## lanthanum yttrium oxide (P3m1)
MACE-MPA-0+D3(BJ) (machine-learned potential) results
unit cell volume: 74.66 Å³
number of atoms in the cell: 5

## MnTi3(PO4)6 (R3)
r²SCAN+U results
unit cell volume (hexagonal axes): 1333 Å³
number of atoms in the cell: 102